Calculated properties

Q: What does DFT-r2SCAN give for Sc3Si2 (P4/mbm)?
A: The unit cell volume is 193.9 Å³ and the number of atoms in the cell is 10.

Q: What does r²SCAN+rVV10 give for CaLa4Zn5 (P4/mmm)?
A: The unit cell volume is 256.9 Å³ and the number of atoms in the cell is 10.

Q: What does PET-OMat-S (machine-learned potential) give for AuBr3 (R-3m)?
A: The unit cell volume (hexagonal axes) is 382.4 Å³ and the number of atoms in the cell is 12.

Task: estimate the DFT-PBE result for ordered Zn0.5Cd0.5CO3 (R-3).
Answer: volume of the unit cell (hexagonal axes) 325.9 Å³ and number of atoms in the cell 30

Q: What does PET-OMat-S (machine-learned potential) give for Ni3Si (Pm-3m)?
A: The unit cell volume (4 atoms) is 42.87 Å³.

Task: estimate the DFT-PBEsol result for HfZr2SiC4 (P3m1).
Answer: cell volume V (8 atoms) 116.3 Å³ and volume per atom 14.54 Å³

Q: What does PET-MAD-S 1.6 (machine-learned potential) give for CsCu2F3 (Immm) (remark: doubtful: it relaxed to a cell whose proportions differ from the given one's by over 8%)?
A: The unit cell volume is 198.9 Å³, the number of atoms in the cell is 12 and the volume per atom is 16.57 Å³.

Task: estimate the DFT-PBEsol result for InAl2As2P (P3m1).
Answer: cell volume (Z = 1) 142.0 Å³

Task: estimate the DFT-PBE result for ScAu2 (I4/mmm).
Answer: cell volume (6 atoms) 112.3 Å³

Task: estimate the rev-vdW-DF2 result for SnZr2MoS8 (P3m1).
Answer: unit cell volume (Z = 1) 254.5 Å³

Q: What does DFT-HSE06 give for Ru2Ni2GeSi (P4mm)?
A: The conventional cell volume is 75.80 Å³ and the number of formula units Z is 1.

Q: What does rev-vdW-DF2 give for GaAlNSb (Pmn2_1) (remark: doubtful: the cell's symmetry or starting geometry may have kept it from a lower structure)?
A: The unit cell volume is 148.6 Å³ and the number of formula units Z is 2.

Task: estimate the MACE-MPA-0 (machine-learned potential) result for NaTi2CSb (P4/mmm).
Answer: volume of the unit cell 85.12 Å³ and number of formula units Z 1

Q: What does B3LYP give for TlAgTe2 (I-4m2)?
A: The unit cell volume is 260.4 Å³ and the number of atoms in the cell is 8.

Q: What does DFT-PBE give for Ti2MnCo5B2 (P4/mbm)?
A: The conventional cell volume is 212.6 Å³ and the number of atoms in the cell is 20.

Task: estimate the DFT-r2SCAN result for Sc2Au4ZnAl (P4/mmm).
Answer: volume of the conventional unit cell 139.8 Å³, number of formula units Z 1 and volume per atom 17.47 Å³

Task: estimate the r²SCAN+rVV10 result for RbScF4 (Cmcm).
Answer: unit cell volume (Z = 4) 417.1 Å³

Q: What does HSEsol give for Ag20Bi3RuF32 (I-4)?
A: The conventional cell volume is 1525 Å³ and the number of atoms in the cell is 112.

Q: What does DFT-PBEsol give for Ni6Cd2B (Fm-3m)?
A: The volume of the unit cell is 418.7 Å³, the number of formula units Z is 4 and the volume per atom is 11.63 Å³.

Task: estimate the SevenNet-l3i5 (machine-learned potential) result for L10 PtZn.
Answer: cell volume 29.34 Å³, number of atoms in the cell 2 and volume per atom 14.67 Å³

Task: estimate the vdW-DF3-opt2 result for black orthorhombic CsPbI3 (remark: it relaxed far from the starting structure).
Answer: unit-cell volume 923.0 Å³ and number of formula units Z 4

Task: estimate the DFT-r2SCAN result for NaCl (P6_3/mmc).
Answer: cell volume V 107.6 Å³ and number of formula units Z 2

Task: estimate the DFT (LDA) result for Cd2Sn2As3P (C2).
Answer: volume of the unit cell 428.6 Å³ and number of formula units Z 2

Q: What does DFT-r2SCAN give for Cr5B6 (Cmmm)?
A: The conventional cell volume (22 atoms) is 178.6 Å³.

Q: What does DFT-PBEsol give for BaSCl (C2/m)?
A: The cell volume V is 338.5 Å³, the number of atoms in the cell is 12 and the volume per atom is 28.21 Å³.

Task: estimate the DFT-r2SCAN result for Rb3AuPb4 (Pmmn).
Answer: unit cell volume 664.2 Å³ and number of formula units Z 2

Q: What does WC give for CuAu-ordered Ga2PAs (P-4m2)?
A: The cell volume is 87.07 Å³ and the number of formula units Z is 1.

Task: estimate the PET-OMat-S+D3(BJ) (machine-learned potential) result for willemite-II Si3N4.
Answer: unit-cell volume 268.4 Å³, number of atoms in the cell 28 and volume per atom 9.587 Å³

Q: What does r²SCAN+U give for CoO2 (I41/amd)?
A: The unit cell volume is 245.3 Å³, the number of atoms in the cell is 24 and the volume per atom is 10.22 Å³.

Q: What does DFT-r2SCAN give for Ag3SnTe4 (I-42m)?
A: The unit cell volume is 523.8 Å³ and the number of atoms in the cell is 16.

Q: What does r²SCAN+rVV10 give for KSb2 (C2/m)?
A: The unit cell volume is 451.3 Å³ and the number of formula units Z is 4.

Q: What does DFT-PBE give for Ti2CrCN2 (P3m1)?
A: The unit cell volume is 56.80 Å³, the number of formula units Z is 1 and the volume per atom is 9.467 Å³.